- trigonal Cs3Na(CO3)2 (space group P-3m1, trigonal): r²SCAN electric field gradient V_zz at Na 0.72 ×10²¹ V/m², asymmetry parameter η of the Na EFG tensor 0.00, Na quadrupolar coupling constant C_Q (absolute value) 1.81 MHz, highest-frequency Na NQR line 0.906 MHz, electric field gradient V_zz at C 2.99 ×10²¹ V/m², asymmetry parameter η of the C EFG tensor 0.00